Simulation summary

* Ba6Sb2N (Cmce): r2SCAN+rVV10 2p orbital population per N atom (occupied states) 4.7, band center ε_2p − E_F of occupied N states -2.09 eV
* NaNpSnBr₆ (sodium neptunium tin bromide) (P3̄1c, No. 163): r2SCAN+U 4p orbital population per Br atom (occupied states) 5.4, barycentre of the filled part of the Br 4p band referenced to the valence band edge E_v -2.58 eV
* Na₂MnInSe₄ (sodium manganese indium selenide) (P2/m, No. 10): DFT-r2SCAN 3d orbital population per Mn atom (occupied states) 5.2, band center ε_3d − E_F of occupied Mn states -3.37 eV, 5s orbital population per In atom (occupied states) 1.0, band center ε_5s − E_F of occupied In states -6.30 eV, 5p orbital population per In atom (occupied states) 1.6, 4p orbital population per Se atom (occupied states) 4.9
* CrFe₃O₂₄P₆Sn₂ (R3, No. 146): r2SCAN+U 5p orbital population per Sn atom (occupied states) 0.9, barycentre of the filled part of the Sn 5p band referenced to the valence band edge E_v -6.38 eV, 3p orbital population per P atom (occupied states) 1.0, barycentre of the filled part of the P 3p band referenced to the valence band edge E_v -6.68 eV, 2p orbital population per O atom (occupied states) 5.1, barycentre of the filled part of the O 2p band referenced to the valence band edge E_v -4.55 eV
* C14 Be₂V: DFT-r2SCAN 3d orbital population per V atom (occupied states) 3.8, band center ε_3d − E_F of occupied V states -1.39 eV
* intermetallic Sr₂Ag₃In₄Ga (P4̄m2, No. 115): DFT-r2SCAN 4d orbital population per Ag atom (occupied states) 9.8, band center ε_4d − E_F of occupied Ag states -5.11 eV, 5s orbital population per In atom (occupied states) 1.3, band center ε_5s − E_F of occupied In states -5.52 eV, 5p orbital population per In atom (occupied states) 2.5, band center ε_5p − E_F of occupied In states -2.38 eV
* ordered Rb₀.₈K₀.₂F (I4/m, No. 87): DFT-r2SCAN 4p orbital population per Rb atom (occupied states) 6.0, barycentre of the filled part of the Rb 4p band referenced to the valence band edge E_v -7.33 eV, 3p orbital population per K atom (occupied states) 6.0, barycentre of the filled part of the K 3p band referenced to the valence band edge E_v -10.01 eV, 2p orbital population per F atom (occupied states) 5.8, barycentre of the filled part of the F 2p band referenced to the valence band edge E_v -0.32 eV
* Sr2CaSbO6 (P21/c): DFT-r2SCAN 5s orbital population per Sb atom (occupied states) 0.6, band center ε_5s − E_F of occupied Sb states -6.91 eV, 5p orbital population per Sb atom (occupied states) 1.0, band center ε_5p − E_F of occupied Sb states -3.77 eV, 2p orbital population per O atom (occupied states) 5.2, band center ε_2p − E_F of occupied O states -1.56 eV